At the r2SCAN+rVV10 level, amorphous Si91Sr9 oxynitride with 22% N (remark: a learned potential made the glass) shows a gravimetric density of 2.730 g/cm3, a modulus of elasticity in tension of 103.923 GPa, a mean cation coordination number of 4.270, an avg. bond length of 1.809 Å and a ΔE$_{form}$ of -2.522 eV/atom.
According to HSE06+SOC, conduction-band electrons in Hf$_3$PN$_6$ [Cmc2$_1$, orthorhombic] has a Seebeck coefficient S at T = 300 K and doping concentration 1e+18 cm⁻³ of 1 μV K⁻¹, a Seebeck coefficient S at T = 300 K and doping concentration 1e+19 cm⁻³ of 1 μV K⁻¹, a Seebeck coefficient S at T = 300 K and doping concentration 1e+20 cm⁻³ of 3 μV K⁻¹ and a Seebeck coefficient S at T = 300 K and doping concentration 1e+21 cm⁻³ of 11 μV K⁻¹.
According to HSE06, NpOBr [R-3m] has a calculated band gap E$_g$ of 2.2 eV.
At the r²SCAN level, La2P3N7 [C2/c] shows an energy above hull (E$_{hull}$) of 0.0 meV per atom, a cohesive energy of the solid of 5.55 eV/atom and a volumetric mass density of 5.23 g/cm3.